{"compound": "(20-3)-oriented Y4Hf5N10 surface", "space_group": "C2/m, monoclinic", "method": "r²SCAN", "surface energy [J/m²]": 1.42}